Calculated properties

[r2SCAN+D3(BJ)] AlGaPbBr6 (R3): cell volume (hexagonal axes) = 903.8 Å³, number of formula units Z = 3
[r2SCAN+rVV10] NiSc2S4 (C2/m) (remark: not the ground state): unit cell volume (14 atoms) = 268.3 Å³